Computed values

compound & symmetry & functional & result \\
\hline
TaNi2 & I4/mmm & hybrid DFT (HSE06) & volume of the conventional unit cell 77.19 Å³; number of atoms in the cell 6; volume per atom 12.87 Å³ \\
MgAl5 & P-6m2, No. 187 & PBEsol+D3 & unit-cell volume (6 atoms) 100.5 Å³ \\
CoPd & P-6m2 & DFT (PBEsol) & unit cell volume (2 atoms) 25.66 Å³; volume per atom 12.83 Å³ \\
Ta3AsS6 & P6322, No. 182 & DFT (r2SCAN) & cell volume 378.2 Å³; number of atoms in the cell 20 \\
Y3Hf2N4 & C2/m, No. 12 & DFT (r2SCAN) & unit-cell volume 270.7 Å³; number of formula units Z 2; volume per atom 15.04 Å³ \\
CsH & I4/mcm, No. 140 & DFT (r2SCAN) & cell volume (Z = 8) 707.2 Å³; volume per atom 44.20 Å³ \\
YTaO4 & Cmmm, No. 65 & WC & cell volume V (Z = 2) 157.5 Å³; volume per atom 13.12 Å³ \\
Al2AsP & P-4m2, No. 115 & DFT (PBEsol) & unit cell volume 86.60 Å³; number of atoms in the cell 4 \\
PrNbNi11 & Imm2, No. 44 & DFT (PBE) & cell volume V (26 atoms) 332.0 Å³ \\
BaCaNb2O6 & P4/mmm, No. 123 & SevenNet-l3i5 (machine-learned potential) & volume of the conventional unit cell (10 atoms) 138.2 Å³; volume per atom 13.82 Å³ \\
Re & Fm-3m & PET-OMAD-S (machine-learned potential) & volume of the unit cell (4 atoms) 58.42 Å³ \\
PbHfS3 & Pnma, No. 62 & DFT (r2SCAN) & unit cell volume (20 atoms) 485.8 Å³ \\